Calculated properties

r2SCAN+rVV10 run on tetragonal RbPdVS₄ [I4/mcm] finished: hole mass (in the ab plane) = 11 m_e, hole mass (along c) = 1.3 m_e
HSE06@PBE run on MgS2 [R-3m] finished: theoretical band gap = 2.04 eV
r2SCAN+U run on triclinic MgVP₂O₇ [P-1] finished: hole mass (at 12° from [1−10]) = 31 m_e, hole mass (along [110]) = 47 m_e
PBEsol run on MoRuGe, (11-20) film, about 8 Å thick (on the ordered crystal's own axes), with Pd for the outermost Ru finished: mean distance to the nearest neighbour = 2.523 Å, height between the outermost atoms = 6.588 Å, distance from a replaced site to the nearest atom of the rest of the film = 2.454 Å